Task: estimate the r2SCAN meta-GGA result for Ba2LaNbO6 (R-3, no. 148).
Answer: conventional cell volume (hexagonal axes, 30 atoms) 486.0 Å³

Q: What does GFN1-xTB (tight binding) give for Co3IrSi4 (R3, no. 146)?
A: The conventional cell volume (hexagonal axes, 24 atoms) is 296.9 Å³ and the volume per atom is 12.37 Å³.

Task: estimate the r2SCAN meta-GGA result for Cu4InSc (F-43m, no. 216).
Answer: conventional cell volume (Z = 4) 345.1 Å³

Task: estimate the r2SCAN+SOC result for Cu4S6SiSn (Cm, no. 8).
Answer: conventional cell volume 448.9 Å³ and number of formula units Z 2